m-ZrO2, Al-N pair (AlZr–NO) by r2SCAN (remark: Al_Zr–N_O(+6) has rearranged away from the named sites; Al_Zr–N_O(+6) may not be converged) → metastable transition level ε(+6/+5) measured from the VBM 0.33 eV
bixbyite Sc2O3, Si-vacancy pair (SiSc–VSc) by r2SCAN → metastable transition level ε(0/-1) measured from the VBM 1.09 eV, metastable transition level ε(-1/-2) measured from the VBM 0.78 eV, metastable transition level ε(-3/-4) measured from the VBM 4.85 eV
zircon-type HfSiO4, N-vacancy pair (NO–VO) by r2SCAN (remark: the host may rearrange around N_O–v_O(+6); N_O–v_O(+6) may not be converged) → metastable transition level ε(+6/+5) measured from the VBM 0.26 eV
sphalerite-type CdTe, Br-vacancy pair (BrTe–VCd) by HSE06 → metastable transition level ε(+1/0) measured from the VBM 0.45 eV, metastable transition level ε(+1/0) measured down from the CBM 1.07 eV, metastable transition level ε(0/-1) measured from the VBM 0.19 eV, metastable transition level ε(0/-1) measured down from the CBM 1.32 eV
α-Al2O3, vacancy-H pair (Vac(O)–H(i)) by PBE0 → metastable transition level ε(-1/-2) measured from the VBM 8.19 eV, metastable transition level ε(-2/-3) measured from the VBM 8.19 eV
β-Si3N4 [P63/m], O on N's site by HSE06 → metastable transition level ε(+1/0) measured from the VBM 4.14 eV, metastable transition level ε(+1/0) measured down from the CBM 1.63 eV
α-quartz SiO2 [P3221], F on O's site by PBE0 → metastable transition level ε(+1/0) measured from the VBM 5.85 eV, metastable transition level ε(0/-1) measured from the VBM 5.30 eV
monoclinic HfO2 [P21/c], Sr on Hf's site next to Sr on Hf's site by r2SCAN → metastable transition level ε(-3/-4) measured from the VBM 1.13 eV
zinc-blende GaAs [F-43m], In on Ga's site next to interstitial H by HSE06 → metastable transition level ε(+1/0) measured from the VBM 1.28 eV, metastable transition level ε(+1/0) measured down from the CBM 0.06 eV, metastable transition level ε(0/-1) measured from the VBM 0.48 eV, metastable transition level ε(0/-1) measured down from the CBM 0.87 eV
bixbyite In2O3, oxygen divacancy (VO–VO) by r2SCAN → metastable transition level ε(+4/+3) measured from the VBM 0.90 eV, metastable transition level ε(+3/+2) measured from the VBM 0.54 eV
4H-SiC, B-C pair (B(C)–C(i)) by HSE06 → metastable transition level ε(0/-1) measured from the VBM 2.26 eV, metastable transition level ε(0/-1) measured down from the CBM 0.88 eV
w-AlN, Mg-vacancy pair (MgAl–VAl) by HSE06 (remark: Mg_Al–v_Al(+2) can rearrange into a lower defect; the host may rearrange around Mg_Al–v_Al(+2); Mg_Al–v_Al can rearrange into a lower defect) → metastable transition level ε(+2/+1) measured from the VBM 0.39 eV, metastable transition level ε(+2/+1) measured down from the CBM 5.21 eV
InGaZnO4 [P2/m], N on O's site next to Zn on Ga's site, an ordered alloy by r2SCAN (remark: the host may rearrange around N_O–Zn_Ga(+2)) → metastable transition level ε(+2/+1) measured from the VBM 0.73 eV
wurtzite GaN [P63mc], In on Ga's site next to interstitial F by HSE06 (remark: In_Ga–F_i can rearrange into a lower defect) → metastable transition level ε(0/-1) measured from the VBM 0.55 eV, metastable transition level ε(0/-1) measured down from the CBM 2.64 eV
zinc blende GaP [F-43m, #216], O-Si pair (OP–SiGa) by HSE06 → metastable transition level ε(+2/+1) measured from the VBM 1.12 eV, metastable transition level ε(+2/+1) measured down from the CBM 1.12 eV, metastable transition level ε(+1/0) measured from the VBM 0.71 eV, metastable transition level ε(+1/0) measured down from the CBM 1.53 eV
beta-Ga2O3 [C2/m, #12], C-In pair (CO–InGa) by r2SCAN (remark: the host may rearrange around C_O–In_Ga(+2)) → metastable transition level ε(+2/+1) measured from the VBM 1.49 eV